1. tetragonal KBiTiO4 [P4/nmm]: DFT (PBEsol) unit cell volume (14 atoms) 193.2 Å³
2. cubic Sr2OsGaO6 [Fm-3m]: r2SCAN meta-GGA (remark: not the ground state) conventional cell volume (Z = 4) 479.9 Å³
3. monoclinic KSc2NbO6 [C2/m]: r2SCAN meta-GGA unit cell volume 502.2 Å³, number of atoms in the cell 40, volume per atom 12.56 Å³
4. monoclinic V2CuGa [P2_1/m]: HSE12s (remark: doubtful) cell volume (Z = 2) 105.3 Å³
5. double perovskite Cs2NaCeCl6: r2SCAN meta-GGA conventional cell volume 1316 Å³, number of formula units Z 4
6. triclinic MgZnSeS [P1]: DFT-LDA unit cell volume 172.5 Å³, number of formula units Z 2
7. monoclinic Ga2InNSb2 [Cm]: DFT (PBEsol) unit-cell volume 278.3 Å³, number of atoms in the cell 12
8. MnP-type NiSi: PET-OMat-S (machine-learned potential) (remark: doubtful: it relaxed to a cell whose proportions differ from the given one's by over 8%) unit cell volume 96.93 Å³, number of atoms in the cell 8
9. tetragonal LiBiO2 [P4mm]: r2SCAN+rVV10 unit cell volume 56.04 Å³, number of formula units Z 1
10. orthorhombic BaSr2PdO5 [Immm]: r2SCAN meta-GGA conventional cell volume 276.0 Å³, number of formula units Z 2
11. TiAl3-type VPt3: DFT-LDA unit cell volume 113.0 Å³, number of atoms in the cell 8, volume per atom 14.13 Å³
12. A-type La2O3: r2SCAN+D4 volume of the unit cell (Z = 1) 81.49 Å³, volume per atom 16.30 Å³
13. orthorhombic ScHf2Co4Si4 [Immm]: r2SCAN meta-GGA cell volume (Z = 2) 304.0 Å³
14. trigonal ordered AgMg2.5Cd1.5I9 [P321]: r2SCAN+rVV10 conventional cell volume 969.4 Å³, number of atoms in the cell 28, volume per atom 34.62 Å³
15. tetragonal HfZrGeSiO8 [I-4]: DFT (PBE) cell volume 247.6 Å³, number of formula units Z 2
16. orthorhombic Hf3ZrNi4Au2 [Amm2]: r2SCAN meta-GGA cell volume 317.3 Å³, number of formula units Z 2
17. tetragonal RhPd3 [I4/mmm]: PET-OMat-S (machine-learned potential) cell volume V (Z = 2) 119.7 Å³
18. ScSiTe3 [P-1]: r2SCAN+rVV10 cell volume V (10 atoms) 310.6 Å³
19. Zr2TaMn3 [P4/mmm]: DFT (PBEsol) volume of the unit cell (6 atoms) 89.63 Å³, volume per atom 14.94 Å³
20. omeiite (OsAs2) [Pnnm]: DFT-LDA volume of the unit cell 99.80 Å³, number of atoms in the cell 6
21. hexagonal NdCo3Ga2 [P6/mmm]: DFT (PBE) conventional cell volume 276.5 Å³, number of formula units Z 3
22. K2NaNbO8 [I-42m]: r2SCAN meta-GGA volume of the unit cell 334.0 Å³, number of atoms in the cell 24
23. monoclinic NaLa2AuO6 [P2_1/c]: r2SCAN meta-GGA cell volume (Z = 2) 271.6 Å³
24. CsRb3Fe2O4 [Amm2]: SevenNet-l3i5 (machine-learned potential) unit-cell volume 508.4 Å³, number of formula units Z 2